{"compound": "Ca2Cu3AgSn4", "space_group": "P-4m2", "method": "r²SCAN", "mean net atomic charge of Ca from Bader analysis [e]": 1.43, "mean net atomic charge of Cu from Bader analysis [e]": -0.43, "mean net atomic charge of Ag from Bader analysis [e]": -0.52, "mean net atomic charge of Sn from Bader analysis [e]": -0.26}
{"compound": "V2P3O10", "space_group": "P2_1/m", "method": "r2SCAN+U", "conduction-band effective mass [mₑ]": 5.40}
{"compound": "P63/mmc Hf2S(0001) on R-3 CaPdF6(01-12)", "method": "r2SCAN+rVV10", "minimum interfacial distance [Å]": 1.98, "interfacial dipole energy [eV]": -2.39}
{"compound": "CaPtIn2", "space_group": "Cmcm", "method": "r²SCAN", "Ca-site V_zz [×10²¹ V/m²]": 3.31, "EFG asymmetry parameter η at the Ca site": 0.86, "magnitude of C_Q(Ca) [MHz]": 3.26, "maximum calcium nuclear quadrupole resonance (NQR) frequency [MHz]": 0.644, "In-site V_zz [×10²¹ V/m²]": 7.72, "EFG asymmetry parameter η at the In site": 0.30}
{"compound": "CaAlAsO", "space_group": "P6_3mc", "system": "absolute temperature 600 K", "method": "r²SCAN", "median phonon mean free path for heat conduction [nm]": 15, "thermal-conductivity-weighted median phonon group velocity [km/s]": 3.0, "median τ of heat-carrying phonons [ps]": 4.6}
{"compound": "BaLaAuTeSe2", "space_group": "Cmcm", "system": "self-trapped electron", "method": "r2SCAN+rVV10", "remark": "no self-trapped carrier was found", "self-trapping energy [eV]": 0.00}
{"compound": "MnFeGa12", "space_group": "Pm", "method": "r²SCAN", "cohesive energy E_c [eV per atom]": 2.98, "ρ_calc [g/cm³]": 6.57}
{"compound": "PbNp2O8", "space_group": "C2/m", "method": "HSE", "computed band-gap energy [eV]": 2.11}